We ran r2SCAN and r2SCAN+rVV10 on hexagonal W₂MoSe₆ in No. 187 (remark: signs depend on the cell's orientation) and found that its optical-phonon contribution to the Pockels tensor element r22 is 0.01 pm/V. We ran r2SCAN+rVV10 on TaB (001)/MgO (100) and found that its shortest film–substrate distance is 2.22 angstrom and its interface dipole is 1.66 eV. When the titanium interstitial (Tiᵢ) in a-O₀.₆La₀.₂Al₀.₂ (site-averaged) is calculated with HSE06 (remark: this method failed its lab check; a learned potential made the glass), the effective correlation energy U for charge state +3 is 1.17 eV, the effective correlation energy U for charge state +2 is 0.48 eV and the effective correlation energy U for charge state +1 is 0.61 eV. We ran r2SCAN on the neutral cesium self-interstitial (Csᵢ) in orthorhombic CsRbAuP in No. 40 (cell size N_atoms = 32) and found that its theoretical largest energy gap near the Fermi level is 1.222 eV and its theoretical energy gap between occupied and unoccupied states is 0.000 eV. We ran r2SCAN+rVV10 on K2CaHgCl6 in R3 and found that its hole effective mass in the ab plane is 2.7 m_e and its hole effective mass along [001] is 1.8 m_e. When orthorhombic ordered Cs₀.₂₅Na₀.₇₅I in No. 65 is calculated with r2SCAN+rVV10, the electron effective mass along [100] is 0.32 m_e, the effective electron mass in the c direction is 0.33 m_e and the electron effective mass along b is 0.33 m_e. When rhombohedral Al₇Si₂P₇ in No. 160 is calculated with r2SCAN, the static relative permittivity is 10.2. When rhombohedral U₂Fe₃Co in No. 166 is calculated with r2SCAN, the maximum magnetic moment on an individual atom is 2.26 μ_B, the magnetic polarization J is 0.25 T and the spin polarization ratio at the Fermi energy (absolute value) is 53 %. When monoclinic Tl₂CeP₂S₇ in No. 14 is calculated with rVV10, the formation energy per atom is -0.78 eV per atom. When orthorhombic BaAuAl in No. 62 is calculated with MACE-MPA-0 (machine-learned potential), the formation energy per atom is -0.53 eV per atom. We ran r2SCAN+rVV10 on rhombohedral Ba₂RhPt in No. 160 and found that its worst-axis ρ0λ is 121 ×10⁻¹⁶ Ω m² and its spin polarization P of the electric current is 44 %. When monoclinic Tl₃Pb₂NpTe₆ in No. 12 is calculated with r2SCAN+rVV10, the Te 5p-band center vs. EF (occupied states) is -1.76 eV. We ran r2SCAN+rVV10 on monoclinic TeAt in No. 12 and found that its formation energy relative to the convex hull is 0.0 meV/atom, its density is 6.92 g/cm³ and its formation energy with SOC is -0.011 eV per atom. When Ti4Nb2In2C in I4/mmm is calculated with r2SCAN, the second-order elastic constant C11 is 243 GPa, the second-order elastic constant C12 is 70.5 GPa, the second-order elastic constant C13 is 119 GPa, the second-order elastic constant C33 is 222 GPa, the second-order elastic constant C44 is 82.0 GPa and the second-order elastic constant C66 is 78.7 GPa. When monoclinic CsCuCdO₂ in No. 13 is calculated with r2SCAN shifted to the HSE06 gap, the direct absorption edge (α = 1 μm⁻¹) is 3.24 eV, the theoretical onset energy in excess of the band gap Eg is 0.43 eV, the direct absorption edge (α = 10 μm⁻¹) is 3.80 eV, the 589 nm absorption coefficient due to k-conserving transitions is 0.00 per μm and the theoretical maximum power conversion efficiency of a 0.5 μm thick solar cell from direct absorption is 2.5 %. When hexagonal Sb₂Te in No. 164 is calculated with r2SCAN+rVV10, the absorptive part of the interband relative permittivity at 0.5 eV is 46, the absorptive part of the interband relative permittivity at 0.75 eV is 43, the absorptive part of the interband relative permittivity at 1 eV is 48, the absorptive part of the interband relative permittivity at 1.25 eV is 54, the absorptive part of the interband relative permittivity at 1.5 eV is 60 and the absorptive part of the interband relative permittivity at 2 eV is 51.